Computed values

| compound | space group | case | method | work function φ [eV] |
|---|---|---|---|---|
| BaLaPd2P2 | P-3m1 | (11-20) surface, 10.5 Å film | HSE06 hybrid DFT | 3.5 |